[DFT-r2SCAN] zirconium-tungsten glass (67 at.% Zr and 33 at.% W) (remark: a learned potential made the glass; some cells are partly ordered): c_v (harmonic, 100 K) = 0.150 J g⁻¹ K⁻¹, c_v (harmonic, 150 K) = 0.177 J g⁻¹ K⁻¹, c_v (harmonic, 200 K) = 0.188 J g⁻¹ K⁻¹, c_v (harmonic, 250 K) = 0.194 J g⁻¹ K⁻¹, c_v (harmonic, 300 K) = 0.197 J g⁻¹ K⁻¹, c_v (harmonic, 400 K) = 0.200 J g⁻¹ K⁻¹
[r²SCAN+rVV10] amorphous In₁₄.₁Sn₁₃.₅W₆.₁O₆₆.₃ (remark: a learned potential made the glass): c_v (harmonic, 100 K) = 0.156 J g⁻¹ K⁻¹, c_v (harmonic, 150 K) = 0.226 J g⁻¹ K⁻¹, c_v (harmonic, 200 K) = 0.280 J g⁻¹ K⁻¹, c_v (harmonic, 250 K) = 0.320 J g⁻¹ K⁻¹, c_v (harmonic, 300 K) = 0.350 J g⁻¹ K⁻¹, c_v (harmonic, 400 K) = 0.389 J g⁻¹ K⁻¹
[DFT-r2SCAN] nickel-molybdenum-phosphorus glass (75 at.% Ni, 10 at.% Mo and 15 at.% P) (remark: a learned potential made the glass): c_v (harmonic, 100 K) = 0.226 J g⁻¹ K⁻¹, c_v (harmonic, 150 K) = 0.306 J g⁻¹ K⁻¹, c_v (harmonic, 200 K) = 0.349 J g⁻¹ K⁻¹, c_v (harmonic, 250 K) = 0.373 J g⁻¹ K⁻¹, c_v (harmonic, 300 K) = 0.388 J g⁻¹ K⁻¹, c_v (harmonic, 400 K) = 0.403 J g⁻¹ K⁻¹
[r²SCAN+rVV10] amorphous Ge33Ti27Si24Ta16 oxide (remark: a learned potential made the glass): c_v (harmonic, 100 K) = 0.204 J g⁻¹ K⁻¹, c_v (harmonic, 150 K) = 0.303 J g⁻¹ K⁻¹, c_v (harmonic, 200 K) = 0.382 J g⁻¹ K⁻¹, c_v (harmonic, 250 K) = 0.445 J g⁻¹ K⁻¹, c_v (harmonic, 300 K) = 0.496 J g⁻¹ K⁻¹, c_v (harmonic, 400 K) = 0.566 J g⁻¹ K⁻¹